Compound, Space group, Method, Result
Y2MnFe3Ge4, C222, SevenNet-0 (machine-learned potential), volume of the unit cell (20 atoms) 333.3 Å³
In3Ge, Fm-3m, RPBE, unit cell volume (16 atoms) 424.6 Å³
Hf6C2O, P-31m, HSE06 hybrid DFT, unit cell volume 143.1 Å³; number of atoms in the cell 9; volume per atom 15.90 Å³
MgTi2B2O2, R-3m, r2SCAN meta-GGA, "volume of the conventional unit cell (hexagonal axes, 21 atoms) 191.1 Å³; volume per atom 9.100 Å³"
Ni2CoAl5, Imm2, BEEF-vdW, volume of the unit cell 208.5 Å³; number of formula units Z 2; volume per atom 13.03 Å³
SiTe2, Ibam, DFT-LDA, conventional cell volume (12 atoms) 386.1 Å³
NaLa2RbTe4, P2/m, r2SCAN meta-GGA, unit cell volume 310.0 Å³; number of formula units Z 1
ScSbTe, I4/mmm, r2SCAN+rVV10, volume of the unit cell (12 atoms) 304.8 Å³; volume per atom 25.40 Å³
Sn2Se3, Pnma, r2SCAN+rVV10, unit-cell volume 539.2 Å³; number of atoms in the cell 20
Ge2BiSbTe5, R3m, DFT-LDA, unit cell volume (hexagonal axes) 795.2 Å³; number of atoms in the cell 27
monoclinic KCrF3, -, r2SCAN meta-GGA, unit-cell volume (20 atoms) 289.6 Å³; volume per atom 14.48 Å³
AgCuAuI4, C2, r2SCAN meta-GGA, volume of the unit cell (14 atoms) 469.6 Å³
MgAuInSe2, P-3m1, r2SCAN+rVV10, unit-cell volume 465.2 Å³; number of atoms in the cell 20
Na5F4Br, I4/m, r2SCAN meta-GGA, volume of the unit cell 305.4 Å³; number of atoms in the cell 20; volume per atom 15.27 Å³
Cd5HgS5Se, P31m, Stillinger-Weber (force field), cell volume V (Z = 1) 304.0 Å³; volume per atom 25.34 Å³
NaBaNb2O6, P4/mmm, SevenNet-l3i5 (machine-learned potential), unit cell volume (10 atoms) 136.3 Å³
Ga4PAsSb2, P3m1, r2SCAN meta-GGA, unit cell volume 200.8 Å³; number of formula units Z 1; volume per atom 25.10 Å³
TiSn9O20, C2/m, r2SCAN meta-GGA, cell volume (Z = 2) 715.2 Å³; volume per atom 11.92 Å³
Tb2Ta2C3, R-3m, r2SCAN meta-GGA, cell volume (hexagonal axes) 319.6 Å³; number of formula units Z 3
BaAcAl6, Amm2, r2SCAN meta-GGA, cell volume 402.2 Å³; number of atoms in the cell 16
GaAlAs2, R-3m, LAK, unit-cell volume (hexagonal axes) 230.8 Å³; number of atoms in the cell 12
Ru2CuAl3, P4/mmm, PET-MAD-S 1.6 (machine-learned potential), unit cell volume 78.88 Å³; number of formula units Z 1
AgCu2PSe4, I-42m, DFT (PBEsol), cell volume 338.7 Å³; number of formula units Z 2; volume per atom 21.17 Å³
Pd, Cmcm, GFN1-xTB (tight binding), conventional cell volume (4 atoms) 65.38 Å³